Simulation summary

Calculations on InGaSe3 [Cmc2_1] with r2SCAN+rVV10 yield a unit cell volume (Z = 4) of 512.2 Å³.

With BLYP, we obtain for Sc5Pb3 [P6_3/mcm] a unit cell volume (16 atoms) of 409.3 Å³ and a volume per atom of 25.58 Å³.

Calculations on NbRuGe [P-62m] with r2SCAN yield a unit cell volume (Z = 3) of 138.6 Å³.

Calculations on Eu2Cu9Mn3P7 [Pm] with PBE+U yield a unit cell volume of 305.8 Å³ and a number of atoms in the cell of 21.